Calculated properties

Crystal, Symmetry, Functional, Result
wolframite-type scandium tantalate, -, PBEsol, cell volume (Z = 2) 138.6 Å³; volume per atom 11.55 Å³
KNa2Sb, Fm-3m, PET-MAD-S 1.6 (machine-learned potential), volume of the conventional unit cell 454.5 Å³; number of formula units Z 4; volume per atom 28.40 Å³
Sc₅InN₆, No. 12, PBE, volume of the conventional unit cell 283.0 Å³; number of atoms in the cell 24; volume per atom 11.79 Å³
HfSnO₄, No. 30, SevenNet-0 (machine-learned potential), cell volume V 148.9 Å³; number of formula units Z 2